Computed values

- Ba2CuAuN in P4/mmm: r2SCAN+rVV10 wavelength of the dip in reflectivity 450 nm, dip reflectivity R_dip 18 %
- Ba₃In₄Sn₄ in Immm: r2SCAN wavelength of the dip in reflectivity 540 nm, dip reflectivity R_dip 54 %
- LaNbRuGe₂ in I-4m2: r2SCAN wavelength of the dip in reflectivity 560 nm, dip reflectivity R_dip 46 %
- Sc6Ni5Rh in Cmmm: r2SCAN wavelength of the dip in reflectivity 520 nm, dip reflectivity R_dip 30 %
- ThReBr in P-3m1: r2SCAN+rVV10 wavelength of the dip in reflectivity 450 nm, dip reflectivity R_dip 31 %
- Au₂AgIn in Fm-3m: r2SCAN wavelength of the dip in reflectivity 520 nm, dip reflectivity R_dip 68 %
- DyCuSn in P6₃/mmc: r2SCAN wavelength of the dip in reflectivity 440 nm, dip reflectivity R_dip 33 %
- Sc₄Ru₅In in P4/mmm: r2SCAN wavelength of the dip in reflectivity 610 nm, dip reflectivity R_dip 34 %
- plutonium monosilicide in Pnma: r2SCAN wavelength of the dip in reflectivity 560 nm, dip reflectivity R_dip 42 %
- V₂CrMn in P4/mmm: r2SCAN wavelength of the dip in reflectivity 730 nm, dip reflectivity R_dip 48 %
- La₂Ag₃In₄Ga in P-4m2: r2SCAN wavelength of the dip in reflectivity 420 nm, dip reflectivity R_dip 50 %
- TiNbCP in P-3m1: r2SCAN wavelength of the dip in reflectivity 390 nm, dip reflectivity R_dip 47 %
- Sc₂MoFe₃ in P6₃/mmc: r2SCAN wavelength of the dip in reflectivity 460 nm, dip reflectivity R_dip 51 %
- Ho₇Rh₃ in P6₃mc: r2SCAN wavelength of the dip in reflectivity 520 nm, dip reflectivity R_dip 49 %
- Mg₂IrAl₃ in P6₃/mmc: r2SCAN wavelength of the dip in reflectivity 630 nm, dip reflectivity R_dip 47 %
- La₂RuAu in P4/mmm: r2SCAN wavelength of the dip in reflectivity 670 nm, dip reflectivity R_dip 52 %
- Zr3RhPt2Al3 in P-62m: r2SCAN wavelength of the dip in reflectivity 400 nm, dip reflectivity R_dip 44 %
- BaPdO₂ in P4/mmm: r2SCAN wavelength of the dip in reflectivity 620 nm, dip reflectivity R_dip 12 %
- ScPd6Pt in P4/mmm: r2SCAN wavelength of the dip in reflectivity 600 nm, dip reflectivity R_dip 55 %
- Ba₃Sn₂Bi₂ in C2/m: r2SCAN+rVV10 wavelength of the dip in reflectivity 420 nm, dip reflectivity R_dip 40 %
- V₂Au₃ in P4/nmm: r2SCAN wavelength of the dip in reflectivity 720 nm, dip reflectivity R_dip 47 %
- Ti3NbNi12 in P4/mmm: r2SCAN wavelength of the dip in reflectivity 550 nm, dip reflectivity R_dip 63 %
- Sc₃Zn₃N in Fd-3m: r2SCAN wavelength of the dip in reflectivity 420 nm, dip reflectivity R_dip 36 %
- BaPd₃Au₂ in P6/mmm: r2SCAN wavelength of the dip in reflectivity 540 nm, dip reflectivity R_dip 50 %